First-principles data

compound & symmetry & theory & remark & magnetic moment [μB/formula unit] \\
\hline
Hf$_2$Mn$_3$Ta & R$\bar{3}$m & optPBE-vdW & another spin order may be lower & 2.10 \\
GaPt$_3$Ru$_3$ & P4/nmm & r²SCAN & the magnetic order is undecided & 0.00 \\
NpPtSb & F$\bar{4}$3m & r2SCAN+rVV10 & - & 0.00 \\
CoMn$_2$NbO$_6$ & P1 & GGA-PBEsol & another spin order may be lower & 2.0 \\
HfZrCo2Au2Zn2 & P-4m2 & HISS & another spin order may be lower & 3.78 \\
HoNaO$_2$ & R$\bar{3}$m & r²SCAN & 4f moments left out & 0.00 \\
SrPd2ZnGa & I4mm & r²SCAN & - & 0.00 \\
CuGeSc & P6$_3$mc & r²SCAN & - & 0.00 \\
Ir$_2$MnO$_5$ & C2/c & r2SCAN+U & - & 0.00 \\
Ag$_3$Ni$_2$ & I4/mmm & r²SCAN & another spin order may be lower & 1.19 \\
Eu$_2$Si & Pnma & r²SCAN & - & 14.00 \\
As$_2$O$_5$Zr & P$\bar{1}$ & r2SCAN+rVV10 & - & 0.00 \\